monoclinic Tl2SrFe3F12 (C2/m, no. 12) was studied in r²SCAN+U, where its cell volume V equals 559.1 Å³ and its number of formula units Z equals 2.
Within SevenNet-0 (machine-learned potential), Cs2LiAsBr6 (P4/mmm) is found to have a unit-cell volume of 346.0 Å³ and a number of formula units Z of 1.
Within vdW-DF3-opt1, tetragonal SbH4Br (P4/nmm, no. 129) is found to have a cell volume (12 atoms) of 174.1 Å³ and a volume per atom of 14.51 Å³.
trigonal YSc2N3 (P-3m1, no. 164) was studied in HSE, where its unit cell volume equals 74.16 Å³ and its number of formula units Z equals 1.